Computed values

Q: What does r²SCAN+U give for rhombohedral double perovskite Sr2CrOsO6?
A: The magnetic moment is 0.00 μB/formula unit.